r2SCAN+U predicts that FeSc3O6 (C2/c) has a cell volume per atom of 11.5 A^3/atom.